Calculations on migration of the Si interstitial in antifluorite Mg2Si (path: the easiest) with r2SCAN on a learned potential's paths yield a diffusion barrier of 1.12 eV.
With hybrid DFT (HSE06), we obtain for migration of the B interstitial in GaSb (q=+1) a three-dimensional migration energy of 0.90 eV.
With DFT (r2SCAN), we obtain for diffusion of Hf-site W via Hf vacancies in polar orthorhombic HfO2 (Pca21, no. 29) (q=-2) a migration barrier E_m in the [1 0 0] direction of 2.92 eV, a max. E_TS over solute jumps of 2.68 eV, an upper-bound migration energy E_m parallel to the (0 1 0) plane of 3.21 eV and a 3D migration energy E_m (upper bound) of 4.33 eV.
Calculations on migration of the vanadium interstitial in monoclinic ZrO2 (P21/c, no. 14) (q=+2, unpaired electrons: 3) with DFT (r2SCAN) yield a migration barrier E_m in the [1 0 1] direction of 2.31 eV and a 3D migration energy E_m (upper bound) of 2.68 eV.